Simulation summary

LuH2Br (R-3m, no. 166), sheet, 2L
functional: BEEF-vdW
cleavage energy E_cl: 0.2 J m-2

La2NiZnGe4 (Amm2, no. 38)
functional: r2SCAN
theoretical band gap: 0.0 eV

Ba3InSe4Br (I4/mcm, no. 140), Mg_In, in the growth limit that most favours this defect
functional: r2SCAN+rVV10 with HSE06 band edges
formation energy at the VBM for charge state +1: 0.16 eV
formation energy at the VBM for charge state 0: 0.73 eV
formation energy at the VBM for charge state -1: 1.40 eV

Ba2MgAu3In4 (P-4m2)
functional: r2SCAN
DOS at the Fermi level (SOC included): 0.56 per eV per atom

LaCoSiP (P4/nmm)
functional: PBEsol
average volume per atom: 18 Å³ per atom

CoCrO4 (Cmcm, no. 63)
functional: r2SCAN+U
rms displacement of O along the a axis at 298 K: 0.091 Å
rms displacement of O along the b axis at 298 K: 0.093 Å
rms thermal displacement of O atoms parallel to c at 298 K: 0.094 Å

Ca6NbO8 (Fm-3m)
functional: HSE06
largest absolute integrated magnetization in any Nb atomic sphere: 0.45 Bohr magnetons

VOF3 (P41, no. 76)
functional: r2SCAN
theoretical band gap: 3.5 eV

Hf3ZrN (Cm, no. 8)
functional: r2SCAN
mass per unit volume: 11.31 g cm⁻³
energy above the lowest-energy combination of other phases: 39 meV/atom
cohesive energy E_c: 6.72 eV per atom
density of states at the Fermi level: 0.30 per eV per atom

FePdPt2O6 (Cmmm)
functional: r2SCAN+U shifted to the HSE06 gap
refractive index n_a at 589 nm: 3.01
index of refraction for b-polarized light (589 nm): 3.09
index of refraction along c at a wavelength of 589 nm: 3.35

Cu7Ta2Nb3VO18(113) surface (C2/m, no. 12)
functional: r2SCAN
γ_surf: 0.7 J m-2

Zn2SnSiAs4 (I-42m)
functional: r2SCAN
max. longitudinal piezo coefficient e: 0.06 C/m2
maximum longitudinal piezoelectric strain constant: 0.6 pC/N
highest shear-mode piezoelectric charge coefficient: 1.9 pC/N
magnitude of d_h: 0.0 pC/N
highest longitudinal piezoelectric coefficient g: 4.5 mV m/N
maximum thickness-mode electromechanical coupling coefficient k_t²: 0.0 %

Sr5V3O13 (P63/m, no. 176)
functional: r2SCAN
main component V_zz of the EFG tensor at V: -2.25 ×10²¹ V/m²
η_Q(V): 0.10
V quadrupolar coupling constant C_Q (absolute value): 2.83 MHz
frequency of the uppermost V NQR line: 0.606 MHz

LiTiRhPb (F-43m)
functional: AM05
lowest zone-center optical phonon frequency (negative if imaginary): 161.1 cm^-1
average electronic part of the relative permittivity: 22.68
orientationally averaged refractive index in the long-wavelength limit: 4.763
linear birefringence (e-ray index minus o-ray index): 0.000

Sc2Ir5AlSi2 (P4/mbm, no. 127)
functional: r2SCAN
maximum ρλ over the transport axes: 81.4 ×10⁻¹⁶ Ω m²

CaLaNi2As2 (P-3m1, no. 164)
functional: r2SCAN
average interband ε₂ between 800 and 2500 nm: 20